In$_3$SeF$_7$, nanosheet / DFT-PBEsol (remark: doubtful) / ionization energy 7.54 eV